DFT results

RuGe [Pnma] | r²SCAN | G: 86.9 GPa | modulus of elasticity: 228 GPa | negative ratio of transverse to axial strain: 0.31 | calculated density: 9.81 g/cm^3 | inverse volume compressibility: 195 GPa | elastic anisotropy (universal index): 0.42